DFT results

Calculations on cubic KMoO3 (space group Pm-3m) with r2SCAN meta-GGA yield a smallest principal plasma frequency ħω_p of 5.08 eV, a median-to-maximum ratio of the plasma frequencies along the three principal axes of 1, a solar absorptivity of a planar surface of 36 %, a light transmittance τv of a layer of thickness 10 nm under daylight illumination of 97 %, a −ε′/ε″ (633 nm) of 3.89 and a reflectivity at 633 nm of 78 %.